First-principles data

formula	symmetry	theory	remark	result
LiTiTe2	#164	PBEsol	-	volume of the unit cell (Z = 1) 89.16 Å³; volume per atom 22.29 Å³
SrAuZn2Sn	#44	r²SCAN+rVV10+SOC	-	unit cell volume 218.9 Å³; number of atoms in the cell 10
AgN2HO6	#15	r²SCAN+rVV10	-	unit cell volume (Z = 4) 444.0 Å³
Mo	-	PBE	-	cell volume 31.55 Å³; number of atoms in the cell 2
Cd2Mn3Te5	#160	PBEsol	not the ground state	unit cell volume (hexagonal axes, Z = 3) 957.8 Å³
ScIn3N4	#8	PBEsol	-	cell volume (16 atoms) 242.6 Å³
3R-MoSe2	-	r²SCAN+rVV10	-	volume of the conventional unit cell (hexagonal axes, Z = 3) 186.7 Å³; volume per atom 20.74 Å³
GeTa2O6	C2/c	PBE	-	volume of the unit cell 469.4 Å³; number of formula units Z 4
GaRuO4	#14	r2SCAN	-	volume of the unit cell (12 atoms) 124.0 Å³
ZrMn2	#194	r2SCAN	-	unit cell volume 199.8 Å³; number of formula units Z 4; volume per atom 16.65 Å³
LaPtAlSi2	#107	PET-OMAD-S (machine-learned potential)	-	volume of the unit cell (Z = 2) 185.3 Å³
(POCl3)(Cl2)	P21/m	r²SCAN+D4	-	unit cell volume (Z = 2) 379.4 Å³
MgV2F6	#12	rVV10	not the ground state	cell volume V 225.2 Å³; number of atoms in the cell 18
Sr4Fe4O11	Pmmm	r2SCAN	-	unit-cell volume (Z = 1) 227.8 Å³
InAg6Ga	#123	PBEsol	-	unit cell volume 136.5 Å³; number of formula units Z 1
Sr2MgPb3	#8	r2SCAN	-	unit cell volume (12 atoms) 390.5 Å³; volume per atom 32.54 Å³
Li6CaAlSi	#156	r2SCAN	-	volume of the unit cell (9 atoms) 158.6 Å³
MnBi	#194	MACE-MPA-0 (machine-learned potential)	-	unit cell volume 90.57 Å³; number of atoms in the cell 4
Li3InN2	#141	PBEsol	-	cell volume 550.6 Å³; number of formula units Z 8
Pb3CdTe4	#166	PET-OMAD-S (machine-learned potential)	-	cell volume V (hexagonal axes, Z = 3) 760.8 Å³
CsRbS3	#36	r2SCAN	-	conventional cell volume 654.0 Å³; number of atoms in the cell 20; volume per atom 32.70 Å³
Hg2SeTe	#156	vdW-DF-C09	-	unit cell volume 124.4 Å³; number of formula units Z 1
PbZnS2	P3m1	PBEsol	-	unit cell volume (Z = 3) 244.2 Å³; volume per atom 20.35 Å³
RuPd2Al3	P4/mmm	LDA	-	unit cell volume (6 atoms) 80.77 Å³
InLiO	P4/mmm	PBEsol	-	unit-cell volume (Z = 1) 39.53 Å³
YbRu2P2	#139	r2SCAN	-	unit cell volume 155.6 Å³; number of formula units Z 2
CaMgAu2Si2	#164	PBEsol	-	unit cell volume (Z = 1) 111.9 Å³
La3FeO6	#36	r²SCAN+U	-	unit cell volume 635.6 Å³; number of formula units Z 4
Nb2CAs MAX phase	-	revPBE+D3	-	unit-cell volume 110.0 Å³; number of formula units Z 2
NaCl-type GaN	-	GFN1-xTB (tight binding)	-	cell volume 88.36 Å³; number of atoms in the cell 8; volume per atom 11.04 Å³
CsBr3	R-3m	r2SCAN	-	unit cell volume (hexagonal axes, 12 atoms) 458.3 Å³
BiNb3O9	#7	HSE06	-	unit cell volume 336.7 Å³; number of atoms in the cell 26; volume per atom 12.95 Å³